With r²SCAN, we obtain for AgCrTeF2 (space group P4/mmm) a mean on-site force constant Φii of Ag of 76 N/m, a mean on-site force constant Φii of Cr of 222 N/m, a mean on-site force constant Φii of Te of 91 N/m and a mean on-site force constant Φii of F of 100 N/m.
Calculations on the iron uranium sulfide FeU2S5 (space group C2/c) with r²SCAN yield a mean on-site force constant Φii of Fe of 67 N/m, a mean on-site force constant Φii of U of 147 N/m and a mean on-site force constant Φii of S of 108 N/m.
Calculations on delta-tantalum oxynitride with r²SCAN yield a mean on-site force constant Φii of Ta of 446 N/m, a mean on-site force constant Φii of O of 226 N/m and a mean on-site force constant Φii of N of 309 N/m.
With r²SCAN, we obtain for GdMoO4F (space group P21/c) a mean on-site force constant Φii of Gd of 209 N/m, a mean on-site force constant Φii of Mo of 943 N/m, a mean on-site force constant Φii of O of 258 N/m and a mean on-site force constant Φii of F of 96 N/m.